DFT results

Cu2BeSnTe4 in I-4; r²SCAN; rate of change of band-gap energy with temperature at 300 K -0.15 meV/K; ΔEg(ZPR) -25 meV; total bandgap shift (zero-point + thermal) at 300 K -58 meV; ΔEg (0 K → 300 K) -33 meV; average electronic contribution to the dielectric constant 13.20
grossite (CaAl4O7); r²SCAN; fixed-lattice el-ph contribution to dE_g/dT at 300 K -1.10 meV/K; electron-phonon zero-point renormalization of the band gap (fixed lattice) -722 meV; vibrational correction to the static bandgap at 300 K without lattice expansion -907 meV